Simulation summary

PBEsol run on ordered LiCl0.5Br0.5 (P-4m2), at p = 2 GPa finished: volume = 20.6 Å³ per atom
r2SCAN+rVV10 run on Mg3CdSe4 (P-43m) finished: electron effective mass = 0.20 electron masses